monoclinic LuGa2AlO6 (space group Cm) was studied in PBE, where its unit-cell volume (20 atoms) equals 243.3 Å³.
Within PET-OMAD-S (machine-learned potential), cubic RuRh3 (space group Pm-3m) is found to have a volume of the unit cell of 53.74 Å³ and a number of formula units Z of 1.
Within HSE06+D3(BJ), trigonal In6Te2Se3S (space group P3m1) is found to have a unit cell volume (12 atoms) of 352.6 Å³.
Within HSE06, orthorhombic Zr2Ta2O9 (space group Cmmm) is found to have a cell volume of 363.2 Å³ and a number of atoms in the cell of 26.